{"formula": "AlAs3In2", "sg": "I-4m2", "case": "H interstitial, in the growth limit that most favours this defect", "xc": "r2SCAN+rVV10 with HSE06 band edges", "E_f(q = +1, EF = E_VBM) [eV]": 1.17, "E_f(q = -1, EF = E_VBM) [eV]": 2.66}
{"formula": "Sr2BiV3O11", "sg": "P-1", "case": "Sr vacancy, site 2i at 0.16 0.61 0.86, in the growth that favours it most", "xc": "r2SCAN with HSE06 band edges", "E_f(q = +4, EF = E_VBM) [eV]": 0.23, "E_f(q = +1, EF = E_VBM) [eV]": 2.32, "E_f(q = -2, EF = E_VBM) [eV]": 5.58}
{"formula": "DyPSSe3", "sg": "P-1", "case": "Br substituting for Se, Wyckoff position 2i (0.43, 0.26, 0.38), at the chemical potential limit that most favours the defect", "xc": "r2SCAN+rVV10 with HSE06 band edges", "E_f(q = +1, EF = E_VBM) [eV]": 0.04, "E_f(q = 0, EF = E_VBM) [eV]": 1.22, "E_f(q = -1, EF = E_VBM) [eV]": 2.57}
{"formula": "O12TeY6", "sg": "R-3", "case": "H interstitial, in the growth limit that most favours this defect", "xc": "r2SCAN with HSE06 band edges", "remark": "further charges may be stable", "E_f(q = +1, EF = E_VBM) [eV]": -1.75, "E_f(q = -1, EF = E_VBM) [eV]": 5.19}
{"formula": "AsCsSe2", "sg": "Pbca", "case": "Se antisite on the As site, in the growth limit that most favours this defect", "xc": "r2SCAN+rVV10 with HSE06 band edges", "E_f(q = +1, EF = E_VBM) [eV]": 0.48, "E_f(q = 0, EF = E_VBM) [eV]": 0.75, "E_f(q = -1, EF = E_VBM) [eV]": 1.72}
{"formula": "zinc blende cadmium sulfide", "sg": "F-43m", "case": "H interstitial, in the growth limit that most favours this defect", "xc": "r2SCAN with HSE06 band edges", "remark": "further charges may be stable", "E_f(q = +1, EF = E_VBM) [eV]": 0.16, "E_f(q = -1, EF = E_VBM) [eV]": 4.24}
{"formula": "BiIn3S4", "sg": "Cc", "case": "interstitial Bi, in the growth that favours it most", "xc": "r2SCAN+rVV10 with HSE06 band edges", "remark": "further charges may be stable", "E_f(q = +3, EF = E_VBM) [eV]": -0.56, "E_f(q = +2, EF = E_VBM) [eV]": -0.12, "E_f(q = +1, EF = E_VBM) [eV]": 0.41, "E_f(q = 0, EF = E_VBM) [eV]": 1.60}
{"formula": "chalcopyrite MgP2Sn", "case": "Co substituting for Sn, in the growth limit that most favours this defect", "xc": "r2SCAN with HSE06 band edges", "E_f(q = +2, EF = E_VBM) [eV]": 3.07, "E_f(q = +1, EF = E_VBM) [eV]": 2.82, "E_f(q = 0, EF = E_VBM) [eV]": 3.33, "E_f(q = -1, EF = E_VBM) [eV]": 4.21, "E_f(q = -2, EF = E_VBM) [eV]": 5.47, "E_f(q = -3, EF = E_VBM) [eV]": 8.24}
{"formula": "SrIn2S4", "sg": "Fddd", "case": "Mg on In's site, site 32h at 0.09 0 0.95, in the growth that favours it most", "xc": "r2SCAN+rVV10 with HSE06 band edges", "remark": "further charges may be stable", "E_f(q = 0, EF = E_VBM) [eV]": 1.36, "E_f(q = -1, EF = E_VBM) [eV]": 2.11}
{"formula": "alpha-calcium pentafluoroaluminate", "case": "missing F atom, 8f position, fractional coordinates 0.22, 0.02, 0.61, synthesis conditions most favouring the defect", "xc": "r2SCAN with HSE06 band edges", "E_f(q = +1, EF = E_VBM) [eV]": -5.27, "E_f(q = 0, EF = E_VBM) [eV]": 1.86, "E_f(q = -1, EF = E_VBM) [eV]": 10.01}
{"formula": "Ge2O6Si", "sg": "C2/c", "case": "Al substituting for Si, in the growth limit that most favours this defect", "xc": "r2SCAN with HSE06 band edges", "remark": "further charges may be stable", "E_f(q = 0, EF = E_VBM) [eV]": 1.80, "E_f(q = -1, EF = E_VBM) [eV]": 4.17}
{"formula": "magnesium sulfate", "sg": "Cmcm", "case": "Al substituting for Mg, in the growth limit that most favours this defect", "xc": "r2SCAN with HSE06 band edges", "remark": "further charges may be stable", "E_f(q = +1, EF = E_VBM) [eV]": -2.10, "E_f(q = 0, EF = E_VBM) [eV]": 2.71, "E_f(q = -1, EF = E_VBM) [eV]": 11.48}
{"formula": "K5Y2Si4O13F", "sg": "P21/m", "case": "F on O's site, site 2e at 0.72 0.25 0.49, in the growth that favours it most", "xc": "r2SCAN with HSE06 band edges", "E_f(q = +1, EF = E_VBM) [eV]": -2.92, "E_f(q = 0, EF = E_VBM) [eV]": 2.52, "E_f(q = -1, EF = E_VBM) [eV]": 6.52}
{"formula": "BiSbTe3", "sg": "P2/m", "case": "Ta substituting for Bi, in the growth limit that most favours this defect", "xc": "r2SCAN+rVV10 with HSE06 band edges", "remark": "further charges may be stable", "E_f(q = +2, EF = E_VBM) [eV]": 0.49, "E_f(q = +1, EF = E_VBM) [eV]": 0.86, "E_f(q = 0, EF = E_VBM) [eV]": 1.37}
{"formula": "Dion–Jacobson layered perovskite Ba2CsO10Ta3", "case": "Sr substituting for Cs, in the growth limit that most favours this defect", "xc": "r2SCAN with HSE06 band edges", "E_f(q = +1, EF = E_VBM) [eV]": -2.63, "E_f(q = 0, EF = E_VBM) [eV]": 0.74}
{"formula": "AsCaMgSbSr", "sg": "Cmc2_1", "case": "missing Mg atom, in the growth limit that most favours this defect", "xc": "r2SCAN+rVV10 with HSE06 band edges", "E_f(q = +4, EF = E_VBM) [eV]": 2.55, "E_f(q = +3, EF = E_VBM) [eV]": 2.55, "E_f(q = +1, EF = E_VBM) [eV]": 3.25, "E_f(q = -1, EF = E_VBM) [eV]": 2.94, "E_f(q = -2, EF = E_VBM) [eV]": 3.15}
{"formula": "paralaurionite (lead hydroxychloride)", "case": "C substituting for O, in the growth limit that most favours this defect", "xc": "r2SCAN+rVV10 with HSE06 band edges", "E_f(q = +4, EF = E_VBM) [eV]": 0.00, "E_f(q = +3, EF = E_VBM) [eV]": 1.05, "E_f(q = +2, EF = E_VBM) [eV]": 2.12, "E_f(q = +1, EF = E_VBM) [eV]": 3.58, "E_f(q = 0, EF = E_VBM) [eV]": 5.71, "E_f(q = -1, EF = E_VBM) [eV]": 7.92}
{"formula": "ZnInPS", "sg": "R3m", "case": "Li on Zn's site, in the growth that favours it most", "xc": "r2SCAN with HSE06 band edges", "E_f(q = 0, EF = E_VBM) [eV]": 0.90, "E_f(q = -1, EF = E_VBM) [eV]": 0.96}
{"formula": "normal spinel magnesium orthotitanate", "case": "Al substituting for Mg, in the growth limit that most favours this defect", "xc": "r2SCAN with HSE06 band edges", "remark": "further charges may be stable", "E_f(q = +1, EF = E_VBM) [eV]": -4.01, "E_f(q = 0, EF = E_VBM) [eV]": 1.32}
{"formula": "half-Heusler GaPtTa", "case": "Ge substituting for Ga, in the growth limit that most favours this defect", "xc": "r2SCAN with HSE06 band edges", "remark": "further charges may be stable", "E_f(q = +1, EF = E_VBM) [eV]": -1.01, "E_f(q = 0, EF = E_VBM) [eV]": 0.61}
{"formula": "h-boron nitride", "sg": "P6_3/mmc", "case": "Co substituting for B, in the growth limit that most favours this defect", "xc": "r2SCAN+rVV10 with HSE06 band edges", "E_f(q = +2, EF = E_VBM) [eV]": 3.65, "E_f(q = +1, EF = E_VBM) [eV]": 3.26, "E_f(q = 0, EF = E_VBM) [eV]": 4.78, "E_f(q = -1, EF = E_VBM) [eV]": 7.78, "E_f(q = -2, EF = E_VBM) [eV]": 13.10, "E_f(q = -3, EF = E_VBM) [eV]": 19.52}
{"formula": "Ba3Cs2Cu2S10Sb2", "sg": "C2/m", "case": "Br substituting for S, 8j site at (0.17, 0.26, 0.23), most favorable growth conditions for the defect", "xc": "r2SCAN+rVV10 with HSE06 band edges", "remark": "further charges may be stable", "E_f(q = +1, EF = E_VBM) [eV]": 0.26, "E_f(q = -1, EF = E_VBM) [eV]": 2.14}
{"formula": "Cu6S8Se4Sn3Zn3", "sg": "Cm", "case": "missing Se atom, 2a (0.55, 0, 0.08), allowed μi giving the lowest defect ΔHf", "xc": "r2SCAN with HSE06 band edges", "remark": "further charges may be stable", "E_f(q = 0, EF = E_VBM) [eV]": 1.10}
{"formula": "AsRhSb", "sg": "P2_1/c", "case": "missing Sb atom, in the growth limit that most favours this defect", "xc": "r2SCAN with HSE06 band edges", "E_f(q = 0, EF = E_VBM) [eV]": 2.77, "E_f(q = -1, EF = E_VBM) [eV]": 3.19, "E_f(q = -3, EF = E_VBM) [eV]": 4.50}
{"formula": "GaLaO5Sr2", "sg": "Fmmm", "case": "missing O atom, site 8e, (x, y, z) = (0.25, 0.25, 0), μ limit with the lowest defect E_form", "xc": "r2SCAN with HSE06 band edges", "remark": "further charges may be stable", "E_f(q = +2, EF = E_VBM) [eV]": -4.90, "E_f(q = +1, EF = E_VBM) [eV]": -1.47, "E_f(q = 0, EF = E_VBM) [eV]": 2.86}
{"formula": "HfO4Sn", "sg": "Cmmm", "case": "Hf interstitial, in the growth limit that most favours this defect", "xc": "r2SCAN with HSE06 band edges", "remark": "further charges may be stable", "E_f(q = +4, EF = E_VBM) [eV]": -5.54, "E_f(q = +3, EF = E_VBM) [eV]": -2.79, "E_f(q = +2, EF = E_VBM) [eV]": -0.25}
{"formula": "Cu3SbSe3", "sg": "Pnma", "case": "Se interstitial, in the growth limit that most favours this defect", "xc": "r2SCAN with HSE06 band edges", "E_f(q = +2, EF = E_VBM) [eV]": 2.63, "E_f(q = +1, EF = E_VBM) [eV]": 1.99, "E_f(q = 0, EF = E_VBM) [eV]": 1.76, "E_f(q = -1, EF = E_VBM) [eV]": 2.92, "E_f(q = -2, EF = E_VBM) [eV]": 3.84}
{"formula": "CdCu2GeS2Se2", "sg": "Fmm2", "case": "S antisite on the Se site, in the growth limit that most favours this defect", "xc": "r2SCAN with HSE06 band edges", "E_f(q = 0, EF = E_VBM) [eV]": 0.01}
{"formula": "Po4RbSb2", "sg": "P-1", "case": "missing Rb atom, in the growth limit that most favours this defect", "xc": "r2SCAN+rVV10 with HSE06 band edges", "E_f(q = 0, EF = E_VBM) [eV]": 0.67, "E_f(q = -1, EF = E_VBM) [eV]": 0.67}
{"formula": "ottemannite tin sesquisulfide", "sg": "Pnma", "case": "O substituting for S, 4c position, (x, y, z) = (0.28, 0.25, 0.71), growth chemical potentials minimizing the defect's E_form", "xc": "r2SCAN+rVV10 with HSE06 band edges", "E_f(q = 0, EF = E_VBM) [eV]": 0.63}
{"formula": "C10H16N2O7", "sg": "P1", "case": "N vacancy, site 1a at 0.05 0.52 0.8, in equilibrium with the phases into which the crystal would decompose", "xc": "r2SCAN+rVV10 with HSE06 band edges", "E_f(q = +1, EF = E_VBM) [eV]": 0.68, "E_f(q = 0, EF = E_VBM) [eV]": 1.33, "E_f(q = -1, EF = E_VBM) [eV]": 4.07}
{"formula": "potassium orthostannate", "sg": "P-1", "case": "missing O atom, Wyckoff position 2i (0.03, 0.8, 0.88), at the chemical potential limit that most favours the defect", "xc": "r2SCAN with HSE06 band edges", "remark": "further charges may be stable", "E_f(q = +2, EF = E_VBM) [eV]": -3.99, "E_f(q = +1, EF = E_VBM) [eV]": -1.66, "E_f(q = 0, EF = E_VBM) [eV]": 0.49}